r²SCAN+rVV10, with independent particles predicts that 1T-TiTe2 [P-3m1] has an extinction coefficient κ of the film at a wavelength of 365 nm of 2.20 and a refractive index n of the film at 365 nm of 2.73. r²SCAN, with independent particles gives Ir5Mn3 [#65] an extinction coefficient κ of the film at a wavelength of 365 nm of 4.32 and a refractive index n of the film at 365 nm of 2.53.